DFT-LDA predicts that Nb3CN2 [P-6m2] has a unit cell volume of 64.37 Å³ and a number of atoms in the cell of 6.
DFT (PBEsol) predicts that Y3TaO7 [Cmcm] has a unit cell volume of 566.2 Å³ and a number of atoms in the cell of 44.
DFT (PBEsol) gives Ca5Ga4Sn [P4/mmm] a cell volume (10 atoms) of 243.1 Å³ and a volume per atom of 24.31 Å³.
HSEsol gives LiGaGeS4 [I-4] a unit cell volume of 298.6 Å³ and a number of formula units Z of 2.
rev-vdW-DF2 predicts that LiNH2O3 [P21/c] has a unit cell volume of 284.0 Å³ and a number of atoms in the cell of 28.
PET-MAD-S 1.6 (machine-learned potential) predicts that Zn3PbSn2As6 [P-4m2] has a unit cell volume (12 atoms) of 309.2 Å³.
DFT (PBEsol) predicts that MgSiAs2O8 [Amm2] has a volume of the unit cell of 270.4 Å³ and a number of formula units Z of 2.
TPSS gives hcp Ta [P63/mmc] a cell volume V (2 atoms) of 36.82 Å³.
r2SCAN meta-GGA gives Nb8InHgAl2C4 [Imm2] a volume of the conventional unit cell (Z = 2) of 486.6 Å³.
r2SCAN meta-GGA gives Ca4CeN4 [C2/m] a unit cell volume (18 atoms) of 320.6 Å³.
r2SCAN meta-GGA predicts that Ca2BN2F [Pnma] has a volume of the conventional unit cell of 332.2 Å³ and a number of formula units Z of 4.
SevenNet-l3i5 (machine-learned potential) gives BaP2 [P6/mmm] a unit cell volume of 72.78 Å³ and a number of atoms in the cell of 3.
r2SCAN+rVV10 predicts that Na2Hg2TeSe [C2/m] has a cell volume V (24 atoms) of 699.0 Å³.
PET-MAD-S 1.6+D3(BJ) (machine-learned potential) gives Cs3SbS3 [R3m] a cell volume V (hexagonal axes) of 761.3 Å³ and a number of atoms in the cell of 21.
DFT (PBEsol) predicts that La2PdCuO6 [R-3] has a unit cell volume (hexagonal axes, 30 atoms) of 358.8 Å³.
HSE06 hybrid DFT predicts that K2BaMgP2 [P-4m2] has a volume of the conventional unit cell (6 atoms) of 195.1 Å³.
r2SCAN meta-GGA gives Li4AuCuSb2 [R3m] a volume of the conventional unit cell (hexagonal axes, Z = 3) of 398.5 Å³.
r2SCAN+U gives Li4FeRhO6 [C2] a unit cell volume (Z = 2) of 210.2 Å³.
DFT (PBE) predicts that TaMoN2 [P-3m1] has a unit cell volume of 42.03 Å³ and a number of atoms in the cell of 4.
DFT (PBE) predicts that VSiC2 [P3m1] has a volume of the unit cell of 88.27 Å³ and a number of formula units Z of 2.
GAM gives Ni3Si4 [C2/m] a unit cell volume of 164.1 Å³ and a number of atoms in the cell of 14.
SCAN predicts that wurtzite InSb has a volume of the unit cell of 138.4 Å³ and a number of formula units Z of 2.
MACE-MPA-0 (machine-learned potential) gives Ta4NbTe4 [I4/m] a conventional cell volume of 382.9 Å³ and a number of atoms in the cell of 18.
r2SCAN+D4 predicts that P2Te3 [Cm] has a conventional cell volume of 303.6 Å³ and a number of atoms in the cell of 10.